Simulation summary

* Ag2PbCuBr6 (space group P1): HSE06 largest sphere-integrated Cu moment magnitude 0.56 μB